At the HSE level, a Ni-on-Ga substitution in ordered Ga₀.₇₅Al₀.₂₅N (space group Cm) (site 2a at 0 0 0) shows an E(0/−) - E_VBM of 1.83 eV and an E_CBM - E(0/−) of 1.90 eV.
According to DD-RSH-CAM, H in an interstitial position in kermesite (Sb₂OS₂) has an E(+/0) - E_VBM of 2.16 eV and an E_CBM - E(+/0) of 0.01 eV.
At the r2SCAN with HSE06 band edges level, a Ca vacancy in CaAgScS₃ (space group P2₁/m) (remark: further charges may be stable) shows an E(2+/0) - E_VBM of 0.08 eV, an E_CBM - E(2+/0) of 1.48 eV, an E(0/2−) - E_VBM of 0.16 eV and an E_CBM - E(0/2−) of 1.40 eV.
At the HSE level, a vanadium vacancy in BiZn₂VO₆ (space group P1̄) shows an E(−/2−) - E_VBM of 2.17 eV and an E_CBM - E(−/2−) of 1.87 eV.
At the r²SCAN level, N in an interstitial position in non-crystalline O₆₀La₄₀ (mean over sites) (remark: the same calculation in HSE06 failed its lab check; a learned potential made the glass) shows an E(+/0) - E_VBM of 1.26 eV, an E(0/−) - E_VBM of 1.53 eV, an E(−/2−) - E_VBM of 2.32 eV, an E(2−/3−) - E_VBM of 1.68 eV, an E(+/−) - E_VBM of 1.40 eV and an E(−/3−) - E_VBM of 2.00 eV.
According to HSE, H in an interstitial position in monoclinic wolframite ScNbO₄ (remark: further charges may be stable) has an E(+/0) - E_VBM of 4.39 eV and an E_CBM - E(+/0) of 0.81 eV.
At the PBE0 level, a Zn-on-Sn substitution adjacent to an O vacancy in cassiterite (SnO₂) shows an E(+/0) - E_VBM of 1.08 eV.
According to r2SCAN with HSE06 band edges, N on O's site in Na3SbO3 (space group I-43m) (remark: further charges may be stable) has an E(0/−) - E_VBM of 1.91 eV and an E_CBM - E(0/−) of 2.17 eV.
According to r²SCAN, Sn on In's site next to interstitial H in CuAu-I ordered InGaAs2 (space group P-4m2) (an ordered alloy) has an E(2+/0) - E_VBM of 0.28 eV.
At the r2SCAN with HSE06 band edges level, a Mn-on-Li substitution in ordered LiTa₀.₁₂₅Nb₀.₈₇₅O₃ (space group R3) (site 3a at 0 0 0.5) (remark: further charges may be stable) shows an E(2+/+) - E_VBM of 2.97 eV, an E_CBM - E(2+/+) of 2.07 eV, an E(+/0) - E_VBM of 4.77 eV and an E_CBM - E(+/0) of 0.27 eV.
At the r²SCAN level, a F-on-O substitution adjacent to an O vacancy in Si₂N₂O (space group Cmc2₁) (remark: at or just beyond a band edge in HSE06) shows an E(2−/3−) - E_VBM of 6.00 eV.
According to r2SCAN+rVV10 with HSE06 band edges, Se on the Bi site in skippenite (Bi₂TeSe₂) (space group R3̄m) has an E(+/−) - E_VBM of 0.47 eV and an E_CBM - E(+/−) of 0.72 eV.
At the HSE level, a Si vacancy in ordered ZnSiSb₀.₅As₁.₅ (space group C2) (remark: further charges may be stable) shows an E(2−/3−) - E_VBM of 1.32 eV and an E_CBM - E(2−/3−) of 0.06 eV.
At the HSE level, a Mo vacancy in Sr₂ZnMoO₆ (space group I4/m) shows an E(4+/3+) - E_VBM of 0.36 eV, an E_CBM - E(4+/3+) of 3.28 eV, an E(2−/6−) - E_VBM of 2.33 eV and an E_CBM - E(2−/6−) of 1.31 eV.
According to r2SCAN with HSE06 band edges, S on P's site in BaSi7P10 (space group P1) (site 1a at 0.54 0.17 0.91) has an E(+/0) - E_VBM of 1.35 eV and an E_CBM - E(+/0) of 0.03 eV.
At the HSE level, a Bi vacancy in Ag₃BiCd₂O₆ (space group C2/m) shows an E(+/0) - E_VBM of 0.06 eV and an E_CBM - E(+/0) of 0.70 eV.
At the DD-RSH-CAM level, an O vacancy in corundum-type Ga₂O₃ (remark: further charges may be stable) shows an E(2+/0) - E_VBM of 4.25 eV and an E_CBM - E(2+/0) of 1.64 eV.
According to DD-RSH-CAM, a Se vacancy in MoSeS (space group P3̄m1) has an E(0/−) - E_VBM of 0.67 eV and an E_CBM - E(0/−) of 0.60 eV.
At the r2SCAN with HSE06 band edges level, a C-on-Sb substitution in ordered GaSb₀.₁₂₅As₀.₈₇₅ (space group F4̄3m) shows an E(0/−) - E_VBM of 0.03 eV and an E_CBM - E(0/−) of 0.88 eV.
At the DD-RSH-CAM level, an O vacancy in MgSO₄ (space group Pnma) (site 8d at 0.12 0.07 0.34) (remark: further charges may be stable) shows an E(2+/0) - E_VBM of 4.11 eV and an E_CBM - E(2+/0) of 6.73 eV.
At the r2SCAN with HSE06 band edges level, H in an interstitial position in Zn₃P₂S₈ (space group P4̄n2) shows an E(+/−) - E_VBM of 1.96 eV and an E_CBM - E(+/−) of 1.49 eV.
According to r2SCAN with HSE06 band edges, a Li-on-Cd substitution in ordered Mg₀.₅Cd₀.₅O (space group R3̄m) has an E(0/−) - E_VBM of 0.61 eV and an E_CBM - E(0/−) of 2.33 eV.
According to r2SCAN+rVV10 with HSE06 band edges, Sr vacancy in Sr3TeS2 (space group Immm) (site 4i at 0 0 0.32) (remark: further charges may be stable) has an E(−/2−) - E_VBM of 0.93 eV and an E_CBM - E(−/2−) of 1.72 eV.
According to HSE, a Si vacancy in 4H-SiC (site 2a at 0 0 0) has an E(2+/+) - E_VBM of 1.38 eV, an E_CBM - E(2+/+) of 1.76 eV, an E(−/2−) - E_VBM of 2.39 eV, an E_CBM - E(−/2−) of 0.75 eV, an E(2−/3−) - E_VBM of 2.75 eV and an E_CBM - E(2−/3−) of 0.39 eV.